Calculated properties

antiperovskite Ca3TlN, spin-orbit: if heavy by the Boltzmann equation for a metal (on r2SCAN's electron-phonon coupling, with PBEsol's spin-orbit correction) → phonon-limited resistivity at 300 K in r2SCAN, with any correction for spin-orbit coupling 47.96 μΩ cm, phonon-limited resistivity at 300 K along the best direction in r2SCAN, with any correction for spin-orbit coupling 47.96 μΩ cm, ratio of the highest to the lowest resistivity by direction in r2SCAN, with any correction for spin-orbit coupling 1.00, mean free path of electrons at 300 K in r2SCAN, with any correction for spin-orbit coupling 4.9 nm, Drude lifetime of the electrons at 300 K 11.3 fs, resistivity at 300 K of a square wire 8 nm wide in r2SCAN, with any correction for spin-orbit coupling 60.9 μΩ cm